First-principles data

Formula, Space group, Case, Method, Remark, Result
CdS(11-20) (P6_3mc)/RbO(001) (Immm) heterojunction, -, -, r2SCAN+rVV10 with HSE06 band edges, -, valence offset (film less substrate) -2.02 eV; conduction offset (film less substrate) -3.32 eV
MnLaSb3, Pbcm, -, r2SCAN+rVV10, -, field gradient Vzz (La) 1.93 ×10²¹ V/m²; field gradient's asymmetry (La) 0.38; quadrupole coupling size (La) 9.62 MHz; highest NQR line (La) 2.03 MHz; field gradient Vzz (Mn) 0.30 ×10²¹ V/m²; field gradient's asymmetry (Mn) 0.69
Pmc21 AlGaN2(100) [wurtzite (11-20)] on Pmc21 AlInN2(010) [wurtzite (10-10)], -, -, r2SCAN+rVV10, -, work of separation 1.90 J/m²; shortest distance across 1.60 Å; interface dipole -0.0427 eV
La2SrS2F4, I4/mmm, yttrium dopant on a strontium site, HSE06 hybrid DFT, further charges may be stable, transition level above valence band (+1/0) 2.70 eV; transition level below conduction band (+1/0) 0.04 eV